Q: What does r²SCAN+rVV10 give for Bi₄ZnMgBa₂ (space group I4̄m2)?
A: The ΔEf is -0.7 eV per atom.

Q: What does SevenNet-l3i5 (machine-learned potential) give for ZrHfSr₂O₆ (space group I4/m)?
A: The ΔEf is -3.3 eV per atom.

Task: estimate the DFT-PBEsol result for Hg3STe2 (space group Cmc21).
Answer: ΔEf -0.2 eV per atom

Task: estimate the DFT-r2SCAN result for PdO2 (space group R-3m).
Answer: ΔEf -0.4 eV per atom

Q: What does DFT-r2SCAN give for Al₂Ru₃Hf (space group P4/mmm)?
A: The ΔEf is -0.7 eV per atom.

Q: What does DFT-r2SCAN give for Co₄SiGe (space group Pmn2₁)?
A: The ΔEf is -0.2 eV per atom.

Task: estimate the DFT-HSE06 result for AgPd₈Fe₂ (space group C2/m) (remark: doubtful: it includes the strain energy of another functional's geometry).
Answer: ΔEf -0.3 eV per atom

Q: What does DFT-r2SCAN give for Cu₈BaAs₄ (space group I4/m)?
A: The ΔEf is -0.3 eV per atom.

Q: What does DFT-PBEsol give for La2CoIn8 (space group P4/mmm)?
A: The ΔEf is -0.4 eV per atom.

Q: What does r²SCAN+rVV10 give for InCdSbSe (space group R3m)?
A: The ΔEf is -0.4 eV per atom.

Q: What does DFT-PBEsol give for MnP-type IrSi (space group Pnma)?
A: The ΔEf is -0.7 eV per atom.
Experimentally, it has a formation enthalpy of -133.89 kJ/mol, or -0.69383 eV/atom.

Task: estimate the DFT-PBEsol result for Pt₂Ta (space group Cmcm).
Answer: ΔEf -0.8 eV per atom

Q: What does r²SCAN+rVV10 give for PbCaGeBr₆ (space group P3̄1c)?
A: The ΔEf is -1.3 eV per atom.

Q: What does r²SCAN+rVV10 give for NbCuCs₂Se₄ (space group Fddd)?
A: The ΔEf is -1.2 eV per atom.

Q: What does DFT-r2SCAN give for MgCuAs (space group P4/nmm)?
A: The ΔEf is -0.4 eV per atom.

Task: estimate the MACE-MPA-0 (machine-learned potential) result for ErPS₄ (space group I4₁/amd).
Answer: ΔEf -0.9 eV per atom

Task: estimate the BLYP result for Hf3ZrTa2W2Si4 (space group Pm) (remark: doubtful: it includes the strain energy of another functional's geometry).
Answer: ΔEf -0.5 eV per atom

Task: estimate the DFT-r2SCAN result for Ni₂ZrSc (space group Amm2).
Answer: ΔEf -0.4 eV per atom

Task: estimate the DFT-r2SCAN result for In₂Zn₂Mg₂La (space group R3̄m).
Answer: ΔEf -0.4 eV per atom

Task: estimate the r²SCAN+rVV10 result for HgZnSe2 (space group Cm) (remark: doubtful: it includes the strain energy of another functional's geometry).
Answer: ΔEf -0.5 eV per atom

Task: estimate the DFT-PBEsol result for Hg₂Zn₂SSe₃ (space group P3m1).
Answer: ΔEf -0.4 eV per atom

Task: estimate the DFT-r2SCAN result for Hf3Rh2Au3 (space group P-62m).
Answer: ΔEf -0.7 eV per atom

Q: What does DFT-r2SCAN give for Ir₅Ta₃ (space group Cmmm)?
A: The ΔEf is -0.7 eV per atom.

Q: What does r²SCAN, corrected for spin-orbit coupling give for Heusler SnCuRh₂ (space group Fm3̄m)?
A: The ΔEf is -0.4 eV per atom.